Simulation summary

compound, symmetry, functional, result
YRh4In, F-43m, r²SCAN, orbital-resolved DOS at EF for Y 4d (eV⁻¹ per Y atom) 0.72; orbital-resolved DOS at EF for Rh 4d (eV⁻¹ per Rh atom) 1.25; orbital-resolved DOS at EF for In 5s (eV⁻¹ per In atom) 0.23; orbital-resolved DOS at EF for In 5p (eV⁻¹ per In atom) 0.20
ordered Mg0.8Zn0.2In, P4/mmm, r²SCAN, orbital-resolved DOS at EF for Zn 3d (eV⁻¹ per Zn atom) 0.009; orbital-resolved DOS at EF for In 5s (eV⁻¹ per In atom) 0.096; orbital-resolved DOS at EF for In 5p (eV⁻¹ per In atom) 0.39